First-principles data

At the r2SCAN level, Ni2ZrSi in No. 63 shows an interband contribution to ε2 at 3 eV of 14 and an interband contribution to ε2 at 5 eV of 8.8.
At the r2SCAN level, Hf9InSn2 in No. 123 shows an interband contribution to ε2 at 3 eV of 14 and an interband contribution to ε2 at 5 eV of 8.5.
At the r2SCAN level, Hf2Ag3In2 in No. 12 shows an interband contribution to ε2 at 3 eV of 15 and an interband contribution to ε2 at 5 eV of 7.9.
At the r2SCAN level, C14 Laves phase ThMn2 shows an interband contribution to ε2 at 3 eV of 13 and an interband contribution to ε2 at 5 eV of 7.6.
According to r2SCAN, Mo2AlC in No. 160 has an interband contribution to ε2 at 3 eV of 12 and an interband contribution to ε2 at 5 eV of 9.8.
According to r2SCAN, TaW5Mo6 in No. 71 has an interband contribution to ε2 at 0.5 eV of 35, an interband contribution to ε2 at 0.75 eV of 29, an interband contribution to ε2 at 1 eV of 32, an interband contribution to ε2 at 1.25 eV of 31, an interband contribution to ε2 at 1.5 eV of 31 and an interband contribution to ε2 at 2 eV of 22.
At the r2SCAN level, Ti6Co2N in P21/c shows an interband contribution to ε2 at 0.5 eV of 66, an interband contribution to ε2 at 0.75 eV of 48, an interband contribution to ε2 at 1 eV of 36, an interband contribution to ε2 at 1.25 eV of 32, an interband contribution to ε2 at 1.5 eV of 29 and an interband contribution to ε2 at 2 eV of 24.
At the r2SCAN level, Ta2NbMo in No. 225 shows an interband contribution to ε2 at 0.5 eV of 35, an interband contribution to ε2 at 0.75 eV of 15, an interband contribution to ε2 at 1 eV of 10, an interband contribution to ε2 at 1.25 eV of 13, an interband contribution to ε2 at 1.5 eV of 20 and an interband contribution to ε2 at 2 eV of 15.
At the r2SCAN level, Ba2CaSn6 in P-3m1 shows an interband contribution to ε2 at 0.5 eV of 76, an interband contribution to ε2 at 0.75 eV of 30, an interband contribution to ε2 at 1 eV of 20, an interband contribution to ε2 at 1.25 eV of 18, an interband contribution to ε2 at 1.5 eV of 18 and an interband contribution to ε2 at 2 eV of 21.
At the r2SCAN level, BaPdSi2 in Pmmn shows an interband contribution to ε2 at 0.5 eV of 21, an interband contribution to ε2 at 0.75 eV of 13, an interband contribution to ε2 at 1 eV of 10, an interband contribution to ε2 at 1.25 eV of 8.6, an interband contribution to ε2 at 1.5 eV of 9.8 and an interband contribution to ε2 at 2 eV of 12.
At the r2SCAN level, HfGe2 in P6222 shows an interband contribution to ε2 at 3 eV of 17 and an interband contribution to ε2 at 5 eV of 13.
According to r2SCAN, ThZn3Ga in No. 107 has an interband contribution to ε2 at 3 eV of 16 and an interband contribution to ε2 at 5 eV of 12.
According to r2SCAN, Sr2AgO2F2 in No. 139 has an interband contribution to ε2 at 3 eV of 0.22 and an interband contribution to ε2 at 5 eV of 1.0.
According to r2SCAN, Mg12CuIn3 in No. 123 has an interband contribution to ε2 at 0.5 eV of 150, an interband contribution to ε2 at 0.75 eV of 63, an interband contribution to ε2 at 1 eV of 47, an interband contribution to ε2 at 1.25 eV of 52, an interband contribution to ε2 at 1.5 eV of 33 and an interband contribution to ε2 at 2 eV of 12.
At the r2SCAN level, NiRh2Pt in No. 119 shows an interband contribution to ε2 at 0.5 eV of 166, an interband contribution to ε2 at 0.75 eV of 101, an interband contribution to ε2 at 1 eV of 75, an interband contribution to ε2 at 1.25 eV of 73, an interband contribution to ε2 at 1.5 eV of 54 and an interband contribution to ε2 at 2 eV of 32.
At the r2SCAN level, CaAu3Zn2 in No. 63 shows an interband contribution to ε2 at 0.5 eV of 82, an interband contribution to ε2 at 0.75 eV of 43, an interband contribution to ε2 at 1 eV of 30, an interband contribution to ε2 at 1.25 eV of 33, an interband contribution to ε2 at 1.5 eV of 30 and an interband contribution to ε2 at 2 eV of 17.
At the r2SCAN level, Pd12Bi3Sb in No. 123 shows an interband contribution to ε2 at 0.5 eV of 39, an interband contribution to ε2 at 0.75 eV of 20, an interband contribution to ε2 at 1 eV of 22, an interband contribution to ε2 at 1.25 eV of 19, an interband contribution to ε2 at 1.5 eV of 29 and an interband contribution to ε2 at 2 eV of 33.
At the r2SCAN level, HfIrPdIn in No. 216 shows an interband contribution to ε2 at 0.5 eV of 51, an interband contribution to ε2 at 0.75 eV of 63, an interband contribution to ε2 at 1 eV of 32, an interband contribution to ε2 at 1.25 eV of 13, an interband contribution to ε2 at 1.5 eV of 12 and an interband contribution to ε2 at 2 eV of 8.9.
According to r2SCAN, MgAu2Al2 in Pmmn has an interband contribution to ε2 at 3 eV of 14 and an interband contribution to ε2 at 5 eV of 4.1.
At the r2SCAN level, ScHf4N4 in I4/m shows an interband contribution to ε2 at 3 eV of 6.6 and an interband contribution to ε2 at 5 eV of 4.2.
At the r2SCAN level, Ni12AlSb3 in P4/mmm shows an interband contribution to ε2 at 0.5 eV of 31, an interband contribution to ε2 at 0.75 eV of 51, an interband contribution to ε2 at 1 eV of 51, an interband contribution to ε2 at 1.25 eV of 50, an interband contribution to ε2 at 1.5 eV of 47 and an interband contribution to ε2 at 2 eV of 21.
According to r2SCAN, SrCaAuZn in No. 38 has an interband contribution to ε2 at 0.5 eV of 76, an interband contribution to ε2 at 0.75 eV of 46, an interband contribution to ε2 at 1 eV of 27, an interband contribution to ε2 at 1.25 eV of 19, an interband contribution to ε2 at 1.5 eV of 16 and an interband contribution to ε2 at 2 eV of 6.7.
According to r2SCAN, LaAuInGa in No. 216 has an interband contribution to ε2 at 3 eV of 12 and an interband contribution to ε2 at 5 eV of 6.7.
At the r2SCAN level, Ca8NiAu2 in No. 12 shows an interband contribution to ε2 at 0.5 eV of 69, an interband contribution to ε2 at 0.75 eV of 43, an interband contribution to ε2 at 1 eV of 28, an interband contribution to ε2 at 1.25 eV of 21, an interband contribution to ε2 at 1.5 eV of 15 and an interband contribution to ε2 at 2 eV of 8.6.